| compound | space group | system | method | result |
|---|---|---|---|---|
| monoclinic Al4AgNiSr2 | Pm | - | r²SCAN | density of states within about 0.4 eV of the Fermi level 0.437 states/eV per atom |
| cubic SnPt7 | Fm-3m | neutral platinum-on-tin antisite (Pt_Sn), 32-atom cell | HSE06 | density of states within about 0.4 eV of the Fermi level 0.905 states/eV per atom |
| rhombohedral NdTlS2 | R-3m | hydrogen interstitial (H_i), in the growth that favours it most | r²SCAN+rVV10 with HSE06 band edges | formation energy with Fermi level in mid gap 1.49 eV |
| Ga12Sn3Sb6Te2S | Fmm2 | - | HSE06 | formation energy -0.20 eV per atom |
| monoclinic CoLaN3 | C2/m | - | r²SCAN | elastic constant (C44) 17.3 GPa; elastic constant (C55) 10.9 GPa; elastic constant (C66) 11.8 GPa; elastic constant (C15) 4.2 GPa; elastic constant (C25) -3.3 GPa; elastic constant (C35) -4.8 GPa |
| hexagonal ordered NiSb0.75As0.25 | P-6m2 | - | r²SCAN | interband ε2 (3 eV) 12; interband ε2 (5 eV) 8.1 |
| rhombohedral B4N2PSb | R3m | - | rev-vdW-DF2 | formation energy 0.07 eV per atom |
| monoclinic C13H14N2O2S | P2_1 | - | HSE06 | calculated least direct gap 4.23 eV; calculated band gap with spin-orbit coupling 4.19 eV |